Simulation summary

Within HSE06+D3, B11 TiAg (#129) is found to have a lattice constant a of 2.845 Å and a lattice constant c of 7.984 Å. Experiment gives it a = 4.11 Å (tP4).
Within MACE-MPA-0 (machine-learned potential), In4AlAs5 (Cm) (+0.75% biaxial strain in the (100) plane) is found to have a volume of 28.5 Å³/atom.
La₂PdSn₂ (#12) was studied in r2SCAN meta-GGA, where its electrons per atom (filled shells, Sn 5s) equals 1.3, its band centre from the Fermi level (filled shells, Sn 5s) equals -7.44 eV, its electrons per atom (filled shells, Sn 5p) equals 2.8 and its band centre from the Fermi level (filled shells, Sn 5p) equals -2.16 eV.
Within r2SCAN meta-GGA, BaMgGa₄ (#191) is found to have an absorption of a small sphere in water (400 to 700 nm) of 12 μm²/μm³ and an absorption of a small sphere in water (700 to 1350 nm) of 4.9 μm²/μm³.